| crystal | space group | method | remark | result |
|---|---|---|---|---|
| orthorhombic ordered Mg0.5Zn0.5Te | Pmn21 | r²SCAN+rVV10 | - | energy above hull 15 meV/atom; cohesive energy 2.89 eV/atom; density 4.67 g/cm³; formation energy with spin-orbit coupling -0.757 eV/atom |
| trigonal MgS2O6F2 | P-3 | r²SCAN+rVV10 | - | bulk modulus 23 GPa |
| diamond(110) with a TiSb overlayer | - | r²SCAN with HSE06 band edges | this method failed its lab check | electron barrier 4.30 eV; hole barrier 1.00 eV |
| monoclinic Cr3KS5 | C2/m | r²SCAN | - | magnetic moment 0.00 μB/atom |